Simulation summary

Within r²SCAN, Zr4AuC2Sb in P-6m2, #187 is found to have an absorption of a small sphere in water (400 to 700 nm) of 17 μm²/μm³ and an absorption of a small sphere in water (700 to 1350 nm) of 6.1 μm²/μm³. Within r²SCAN, Ho3Cu4Si4 in Immm, #71 is found to have an elastic constant (C44) of 77.8 GPa, an elastic constant (C55) of 84.5 GPa and an elastic constant (C66) of 104 GPa. Within PET-MAD-S 1.6 (machine-learned potential), Mg4Ag5Sn in P4/mmm, #123 is found to have a volume of 18.7 Å³/atom. Ca2AuCu4As3 in P-4m2, #115 (+2.4% (001) biaxial strain) was studied in optB88-vdW, where its density of states within about 0.2 eV of the Fermi level equals 0.324 states/eV per atom. Within r²SCAN, Ti4RhPd in P4/mmm is found to have a lowest optical phonon at the zone centre (negative if imaginary) of 103.6 cm⁻¹. gallium phosphide was studied in r²SCAN, where its distance to the next valence band equals 0.00 eV. Within r2SCAN+rVV10, Am(SO4)2·4H2O in Fddd, #70 is found to have a sizes of spin moments (with spin-orbit coupling, Am) of 4.52 μB and a net spin moment (with spin-orbit coupling) of 4.80 μB per formula unit. Within r²SCAN, CaLaY2 in P4mm is found to have an energy above hull of 58 meV/atom, a cohesive energy of 3.51 eV/atom and a density of 4.01 g/cm³. Within r²SCAN, CaInSn2 in P4/mmm, #123 is found to have a formation energy of -0.38 eV/atom. Mg on the Li site in lithium hexachloroniobate in R-3, #148 was studied in r2SCAN+rVV10 with HSE06 band edges (remark: further charges may be stable; The perfect crystal gains by a distortion that a defect or a carrier set off in another calculation, so it is probably unstable at 0 K, and these numbers are for the undistorted form), where its emission width at 300 K (hole capture at charge 0) equals 0.41 eV. Within PET-MAD-S 1.6+D3(BJ) (machine-learned potential), Mg2Cd3S3Se2 in R3m, #160 (-1.5% (0001) biaxial strain) (remark: without LO-TO splitting) is found to have a highest zone-center phonon of 381 cm-1. Within r2SCAN+rVV10, a neutral Co self-interstitial in FeCoNi4S8 in I-4m2, #119 (28-atom cell, μi = μi(pure element)) is found to have a formation energy of 0.49 eV. Within r²SCAN, Pt8ZnB2 in C2/m, #12 is found to have a width of hyperbolic range of 0.00 eV and a mean interband ε2 from 800 to 2500 nm of 49. FeNi3Rh2 in C2/m, #12 was studied in r²SCAN, where its electrons per atom (filled shells, Fe 3d) equals 6.5, its band centre from the Fermi level (filled shells, Fe 3d) equals -3.49 eV, its electrons per atom (filled shells, Ni 3d) equals 8.8, its band centre from the Fermi level (filled shells, Ni 3d) equals -2.25 eV, its electrons per atom (filled shells, Rh 4d) equals 8.3 and its band centre from the Fermi level (filled shells, Rh 4d) equals -3.05 eV. Au4Ga2Sn in R-3m, #166 was studied in r²SCAN, where its wavelength (dip in reflectance) equals 520 nm and its reflectance (dip in reflectance) equals 74 %. Within GGA-PBEsol, Ag2AlGaSe4 in I-4, #82 (-0.8% (001) biaxial strain) is found to have a volume of 24.1 Å³/atom.